Calculated properties

Calculations on CuZr4S8 (P3m1) with r2SCAN, from the optical spectrum yield a plasma energy of the free electrons of 2.10 eV.